r²SCAN+U predicts that Ca2AlVO5 (calcium aluminum vanadium oxide) [Cm] (at T = 600 K) has an a-axis κ_ph within one 100 nm crystallite of 2.5 W m⁻¹ K⁻¹, a lattice thermal conductivity κ_L of an individual 100 nm crystallite along the b axis of 1.9 W m⁻¹ K⁻¹ and a κ_L ∥ c (within one 100 nm grain) of 2.5 W m⁻¹ K⁻¹.